compound	space group	method	result
Au2CuInSn4	P2/m	DFT (PBEsol)	cell volume V 183.9 Å³; number of formula units Z 1
monoclinic Ge₄Si₅C₃	No. 6	hybrid DFT (HSE06)	volume of the unit cell (12 atoms) 190.9 Å³
orthorhombic RhTlO₃	No. 62	DFT (r2SCAN)	unit cell volume 233.6 Å³; number of atoms in the cell 20; volume per atom 11.68 Å³
Cs2ScCl5	P4/mmm	DFT (PBEsol)	unit-cell volume (8 atoms) 273.4 Å³; volume per atom 34.18 Å³
orthorhombic FeTi₃	No. 71	SCAN+rVV10	cell volume (8 atoms) 117.4 Å³
Cr3MnSn2	P4mm	DFT-LDA	unit cell volume (Z = 1) 80.91 Å³
LiInAs2O7	C2	DFT (r2SCAN)	unit cell volume 278.7 Å³; number of atoms in the cell 22
monoclinic Zn₂Cu₄SiGeSe₆Te₂	No. 6	PET-MAD-S 1.6 (machine-learned potential)	unit cell volume 364.2 Å³; number of formula units Z 1
tetragonal Mn₂PtNi₅La₄Si₈	No. 121	SevenNet-l3i5 (machine-learned potential)	volume of the unit cell (40 atoms) 661.4 Å³; volume per atom 16.53 Å³
cubic perovskite ZrPbO₃	-	DFT (PBE)	unit-cell volume (Z = 1) 73.39 Å³
monoclinic KPS₃	No. 12	PET-OMat-S (machine-learned potential)	volume of the unit cell (Z = 4) 581.3 Å³
Al2AgCuCl8	P-4	DFT (PBEsol)	unit-cell volume (Z = 1) 314.8 Å³; volume per atom 26.24 Å³
rhombohedral Al₄P₃Sb	No. 160	DFT (PBEsol)	unit cell volume (hexagonal axes) 537.5 Å³; number of atoms in the cell 24
ilmenite-type ZnTiO3	R-3	DFT (PBE)	volume of the conventional unit cell (hexagonal axes, 30 atoms) 320.4 Å³
monoclinic K₂RbFrCl₄	No. 10	MS1	unit-cell volume (8 atoms) 295.3 Å³; volume per atom 36.91 Å³
tetragonal Co₂YSi₂	No. 139	DFT-LDA	conventional cell volume (Z = 2) 138.3 Å³